| Crystal | System | Functional | Binding energy (positive if bound) for EF at midgap [eV] | Binding energy (positive if bound) for EF at the CBM [eV] | Binding energy (positive if bound) for neutral defects [eV] |
|---|---|---|---|---|---|
| m-ZrO₂ | Ge–N defect pair (Ge_Zr–N_O) | HSE | 0.41 | -0.59 | 0.74 |